DFT results

Li₂Ba₆Cd₂S₉ (space group P3m1) was studied in DFT (PBEsol), where its net moment equals 0.00 μB/formula unit.